Compound & Space group & System & Functional & δ(Sn) relative to CaSnO3 or SnO2 [mm/s] & tin quadrupole splitting Δ [mm/s] & Electric field gradient (EFG) Vzz at tin nuclei [×10²¹ V/m²] & tin electric field gradient (EFG) asymmetry parameter \\
\hline
SnGaIn3 & P2_1/m & Mössbauer signal from 119Sn nuclei & DFT (r2SCAN) & 2.79 & 0.30 & -3.36 & 0.63 \\
SnZn2Na4Ge & Amm2 & Mössbauer signal from 119Sn nuclei & DFT (r2SCAN) & 1.98 & -0.26 & 3.08 & 0.05 \\